Simulation summary

[r2SCANh] monoclinic molybdenum(IV) oxide: local spin moment on Mo = 0.48 Bohr magnetons